Computed values

Q: What does HSE06 + SOC give for ScAuSrSe3 (#11)?
A: The undoped σ/τ along the least conducting axis at 300 K is 1.7e-05 ×10¹⁸ per Ω m s, the undoped σ/τ along the least conducting axis at 600 K is 0.0040 ×10¹⁸ per Ω m s and the undoped σ/τ along the least conducting axis at 900 K is 0.028 ×10¹⁸ per Ω m s.

Task: estimate the r²SCAN+rVV10 result for Tl2SeHI (#11).
Answer: electron band mass 0.29 mₑ

Q: What does hybrid DFT (HSE06) give for Pd7Fe (#225) (+2.25% equibiaxial strain in (110), other strain components zero)?
A: The calculated band gap is 0.00 eV.

Task: estimate the DFT (r2SCAN) result for Ru3ZrC (#221).
Answer: shear modulus 167 GPa, modulus of elasticity in tension 417 GPa, Poisson ratio (ν) 0.25, crystallographic density Dx 9.99 g/cm3, inverse volume compressibility 277 GPa and universal anisotropy index (5G_V/GR + KV/KR − 6) 0.10